Simulation summary

Crystal  Space group  Theory  Result
Ba2Ag3InSb4  P-4m2  r²SCAN+rVV10  bare plasma frequency ω_pl 4.55 eV; v_F,rms 10.6 ×10⁵ m/s; interconnect figure of merit ρλ 25.7 ×10⁻¹⁶ Ω m²; lowest free-carrier plasma energy 0.45 eV; maximum plasma frequency 5.57 eV; ρλ product along the best axis 17.2 ×10⁻¹⁶ Ω m²
GaNi2Dy6  Immm, orthorhombic  DFT (r2SCAN)  bare plasma frequency ω_pl 1.88 eV; v_F,rms 1.97 ×10⁵ m/s; interconnect figure of merit ρλ 30.3 ×10⁻¹⁶ Ω m²; lowest free-carrier plasma energy 1.55 eV; maximum plasma frequency 2.15 eV; ρλ product along the best axis 23.7 ×10⁻¹⁶ Ω m²
GaPtNi  P6_3/mmc, hexagonal  DFT (r2SCAN)  bare plasma frequency ω_pl 4.84 eV; v_F,rms 6.42 ×10⁵ m/s; interconnect figure of merit ρλ 13.8 ×10⁻¹⁶ Ω m²; lowest free-carrier plasma energy 3.14 eV; maximum plasma frequency 5.50 eV; ρλ product along the best axis 10.8 ×10⁻¹⁶ Ω m²
TiSnSe  P4/nmm  DFT (r2SCAN)  bare plasma frequency ω_pl 2.90 eV; v_F,rms 4.28 ×10⁵ m/s; interconnect figure of merit ρλ 31.7 ×10⁻¹⁶ Ω m²; lowest free-carrier plasma energy 0.64 eV; maximum plasma frequency 3.52 eV; ρλ product along the best axis 21.8 ×10⁻¹⁶ Ω m²
MgCu4Ag  F-43m  DFT (r2SCAN)  bare plasma frequency ω_pl 6.32 eV; v_F,rms 8.34 ×10⁵ m/s; interconnect figure of merit ρλ 10.9 ×10⁻¹⁶ Ω m²
Mo4W2Nb3  P-3m1, trigonal  DFT (r2SCAN)  bare plasma frequency ω_pl 6.68 eV; v_F,rms 7.92 ×10⁵ m/s; interconnect figure of merit ρλ 9.16 ×10⁻¹⁶ Ω m²; lowest free-carrier plasma energy 6.27 eV; maximum plasma frequency 6.88 eV; ρλ product along the best axis 8.79 ×10⁻¹⁶ Ω m²
WTa3  Cmcm, orthorhombic  DFT (r2SCAN)  bare plasma frequency ω_pl 6.72 eV; v_F,rms 5.81 ×10⁵ m/s; interconnect figure of merit ρλ 6.79 ×10⁻¹⁶ Ω m²; lowest free-carrier plasma energy 5.99 eV; maximum plasma frequency 7.57 eV; ρλ product along the best axis 5.35 ×10⁻¹⁶ Ω m²
Fe6NbTi5  Immm, orthorhombic  DFT (r2SCAN)  bare plasma frequency ω_pl 4.72 eV; v_F,rms 4.54 ×10⁵ m/s; interconnect figure of merit ρλ 10.5 ×10⁻¹⁶ Ω m²; lowest free-carrier plasma energy 4.48 eV; maximum plasma frequency 5.10 eV; ρλ product along the best axis 9.26 ×10⁻¹⁶ Ω m²
MnNiTe6  R-3, rhombohedral  DFT (r2SCAN)  bare plasma frequency ω_pl 2.84 eV; v_F,rms 3.75 ×10⁵ m/s; interconnect figure of merit ρλ 24.9 ×10⁻¹⁶ Ω m²; lowest free-carrier plasma energy 2.67 eV; maximum plasma frequency 3.15 eV; ρλ product along the best axis 21.2 ×10⁻¹⁶ Ω m²
IrPdTe3  Cmc2_1, orthorhombic  DFT (r2SCAN)  bare plasma frequency ω_pl 3.08 eV; v_F,rms 3.55 ×10⁵ m/s; interconnect figure of merit ρλ 20.4 ×10⁻¹⁶ Ω m²; lowest free-carrier plasma energy 2.79 eV; maximum plasma frequency 3.53 eV; ρλ product along the best axis 17.0 ×10⁻¹⁶ Ω m²
Al2Co9Nb  P4/mmm, tetragonal  DFT (r2SCAN)  bare plasma frequency ω_pl 3.87 eV; v_F,rms 3.35 ×10⁵ m/s; interconnect figure of merit ρλ 12.2 ×10⁻¹⁶ Ω m²; lowest free-carrier plasma energy 2.15 eV; maximum plasma frequency 4.49 eV; ρλ product along the best axis 9.43 ×10⁻¹⁶ Ω m²
Mo2Cr3B2  C2/m  DFT (r2SCAN)  bare plasma frequency ω_pl 3.02 eV; v_F,rms 2.86 ×10⁵ m/s; interconnect figure of merit ρλ 16.0 ×10⁻¹⁶ Ω m²; lowest free-carrier plasma energy 2.93 eV; maximum plasma frequency 3.16 eV; ρλ product along the best axis 15.4 ×10⁻¹⁶ Ω m²
Ga3RhY4  Pmm2, orthorhombic  DFT (r2SCAN)  bare plasma frequency ω_pl 2.88 eV; v_F,rms 2.91 ×10⁵ m/s; interconnect figure of merit ρλ 18.8 ×10⁻¹⁶ Ω m²; lowest free-carrier plasma energy 1.44 eV; maximum plasma frequency 3.44 eV; ρλ product along the best axis 13.5 ×10⁻¹⁶ Ω m²
Al2Cu4TiHf  P4/mmm, tetragonal  DFT (r2SCAN)  bare plasma frequency ω_pl 4.98 eV; v_F,rms 6.20 ×10⁵ m/s; interconnect figure of merit ρλ 12.6 ×10⁻¹⁶ Ω m²; lowest free-carrier plasma energy 4.88 eV; maximum plasma frequency 5.16 eV; ρλ product along the best axis 11.7 ×10⁻¹⁶ Ω m²
InAg5Mg4  P4/mmm, tetragonal  DFT (r2SCAN)  bare plasma frequency ω_pl 7.17 eV; v_F,rms 11.9 ×10⁵ m/s; interconnect figure of merit ρλ 11.9 ×10⁻¹⁶ Ω m²; lowest free-carrier plasma energy 6.43 eV; maximum plasma frequency 7.52 eV; ρλ product along the best axis 10.9 ×10⁻¹⁶ Ω m²
avicennite (thallium(III) oxide)  -  DFT (r2SCAN)  bare plasma frequency ω_pl 0.69 eV; v_F,rms 2.42 ×10⁵ m/s; interconnect figure of merit ρλ 468 ×10⁻¹⁶ Ω m²
SnRh4Ba2Sb3  P-4m2, tetragonal  DFT (r2SCAN)  bare plasma frequency ω_pl 3.64 eV; v_F,rms 4.53 ×10⁵ m/s; interconnect figure of merit ρλ 17.7 ×10⁻¹⁶ Ω m²; lowest free-carrier plasma energy 2.50 eV; maximum plasma frequency 4.10 eV; ρλ product along the best axis 13.9 ×10⁻¹⁶ Ω m²
Fe5Co3  P4/mmm  DFT (r2SCAN)  bare plasma frequency ω_pl 6.57 eV; v_F,rms 7.57 ×10⁵ m/s; interconnect figure of merit ρλ 10.5 ×10⁻¹⁶ Ω m²; lowest free-carrier plasma energy 6.55 eV; maximum plasma frequency 6.58 eV; ρλ product along the best axis 9.88 ×10⁻¹⁶ Ω m²
ZnAgMg6  I4/mmm, tetragonal  DFT (r2SCAN)  bare plasma frequency ω_pl 6.95 eV; v_F,rms 10.8 ×10⁵ m/s; interconnect figure of merit ρλ 11.7 ×10⁻¹⁶ Ω m²; lowest free-carrier plasma energy 6.69 eV; maximum plasma frequency 7.08 eV; ρλ product along the best axis 11.3 ×10⁻¹⁶ Ω m²
CuPdIrLa2  P4/nmm, tetragonal  DFT (r2SCAN)  bare plasma frequency ω_pl 3.26 eV; v_F,rms 5.25 ×10⁵ m/s; interconnect figure of merit ρλ 26.0 ×10⁻¹⁶ Ω m²; lowest free-carrier plasma energy 1.79 eV; maximum plasma frequency 3.79 eV; ρλ product along the best axis 19.7 ×10⁻¹⁶ Ω m²
Pt2SrO4  P-1, triclinic  DFT (r2SCAN)  bare plasma frequency ω_pl 2.50 eV; v_F,rms 4.38 ×10⁵ m/s; interconnect figure of merit ρλ 53.5 ×10⁻¹⁶ Ω m²; lowest free-carrier plasma energy 0.41 eV; maximum plasma frequency 4.29 eV; ρλ product along the best axis 20.5 ×10⁻¹⁶ Ω m²
Cu4LaGeP2  P4/nmm, tetragonal  DFT (r2SCAN)  bare plasma frequency ω_pl 4.35 eV; v_F,rms 6.46 ×10⁵ m/s; interconnect figure of merit ρλ 17.8 ×10⁻¹⁶ Ω m²; lowest free-carrier plasma energy 4.16 eV; maximum plasma frequency 4.44 eV; ρλ product along the best axis 17.4 ×10⁻¹⁶ Ω m²
Ti3ON  R3c  DFT (r2SCAN)  bare plasma frequency ω_pl 3.03 eV; v_F,rms 2.60 ×10⁵ m/s; interconnect figure of merit ρλ 14.9 ×10⁻¹⁶ Ω m²; lowest free-carrier plasma energy 2.94 eV; maximum plasma frequency 3.20 eV; ρλ product along the best axis 13.3 ×10⁻¹⁶ Ω m²
PdPrSi  P2_1/c, monoclinic  DFT (r2SCAN)  bare plasma frequency ω_pl 1.68 eV; v_F,rms 2.39 ×10⁵ m/s; interconnect figure of merit ρλ 45.0 ×10⁻¹⁶ Ω m²; lowest free-carrier plasma energy 1.18 eV; maximum plasma frequency 1.99 eV; ρλ product along the best axis 31.6 ×10⁻¹⁶ Ω m²